First-principles data

Task: estimate the PBEsol+DMFT result for HfTiVTe6 (space group P3m1).
Answer: electronic heat capacity coefficient γ 30.087 mJ/(mol K²)

Q: What does DFT-LDA give for zinc-blende aluminium arsenide (AlAs) (space group F-43m, No. 216) (pressure: 6 GPa)?
A: The mean Grüneisen parameter at 300 K is 0.219, the heat capacity at constant pressure at 300 K is 43.08 J/(mol K) and the entropy at 298.15 K is 53.54 J/(mol K).
When AlAs (F-43m) at ambient pressure is measured, the Grüneisen parameter is 0.66 (high-temperature value, thermal expansion) and the heat capacity is 10.95 cal/(mol K) (298 K). When AlAs (cubic, F-43m) at ambient pressure is measured, the standard entropy is 60.2 J/(mol K) (298 K).

Q: What does DFT (r2SCAN) give for orthorhombic Ta-Mo compound TaMo5 (space group Cmmm, No. 65)?
A: The energy above hull is 7 meV/atom, the cohesive energy is 6.11 eV/atom, the states at Fermi level is 0.47 per eV per atom, the unenhanced Sommerfeld coefficient is 6.60 mJ/(mol K²), the density is 11.45 g/cm³ and the formation energy with spin-orbit coupling is -0.091 eV/atom.

Task: estimate the DFT (r2SCAN) result for tetragonal manganese distannide (MnSn2) (space group I4/mcm, No. 140).
Answer: energy above hull 49 meV/atom, cohesive energy 3.23 eV/atom, states at Fermi level 0.36 per eV per atom, unenhanced Sommerfeld coefficient 2.55 mJ/(mol K²), density 7.68 g/cm³ and formation energy with spin-orbit coupling 0.019 eV/atom
Experiment gives it a formation enthalpy of -27.4 kJ/mol (tetragonal, 298 K).

Q: What does PET-OMAD-S (machine-learned potential) give for 3R β-CuCNS?
A: The lowest optical phonon at the zone centre (negative if imaginary) is 117.2 cm⁻¹, the mean linear thermal expansion coefficient at 300 K is 7.571 10⁻⁶/K, the thermal expansion coefficient across the c axis at 300 K is 16.01 10⁻⁶/K, the thermal expansion coefficient along the c axis at 300 K is -9.312 10⁻⁶/K, the mean Grüneisen parameter at 300 K is 0.525 and the heat capacity at constant pressure at 300 K is 78.28 J/(mol K).

Task: estimate the r²SCAN, harmonic result for ZnSnO2F2 (space group Pmma) (element: Sn).
Answer: ratio of the lowest phonon gap's upper edge to its lower (1 if there is no gap) by r2SCAN 1, zero-point energy by r2SCAN 59.4 meV per atom, vibrational entropy at 298 K by r2SCAN 128.4 J/(mol K), mean frequency of Sn's vibrations by r2SCAN 215 cm⁻¹, mean force constant of Sn by r2SCAN 434 N/m and root-mean-square displacement of Sn along one axis at 0 K by r2SCAN 0.0298 Å

Q: What does PBEsol+DMFT give for monoclinic zirconium molybdenum selenide ZrMoSe4 (space group C2/m, No. 12)?
A: The electronic heat capacity coefficient γ is 29.292 mJ/(mol K²).

Q: What does PBEsol+DMFT give for trigonal Ti-Ta-Nb compound TiTaNb (space group P3m1, No. 156)?
A: The electronic heat capacity coefficient γ is 11.298 mJ/(mol K²).